Computed values

Ta2NiGe in P-1, No. 2 | DFT-r2SCAN | elastic constant (C11) 337 GPa | elastic constant (C12) 120 GPa | elastic constant (C13) 143 GPa | elastic constant (C22) 389 GPa | elastic constant (C23) 152 GPa | elastic constant (C33) 394 GPa
CaMgCu10 in Pmmm, No. 47 | DFT-r2SCAN | elastic constant (C44) 43.9 GPa | elastic constant (C55) 44.9 GPa | elastic constant (C66) 47.4 GPa
NiRhBO5 in P-1, No. 2 | r²SCAN+U | elastic constant (C45) 5.2 GPa | elastic constant (C46) 18.2 GPa | elastic constant (C56) 8.7 GPa
Ba3CaLa2Cu6O13 in Cm | DFT-r2SCAN | elastic constant (C11) 220 GPa | elastic constant (C12) 93.9 GPa | elastic constant (C13) 53.8 GPa | elastic constant (C22) 215 GPa | elastic constant (C23) 56.1 GPa | elastic constant (C33) 132 GPa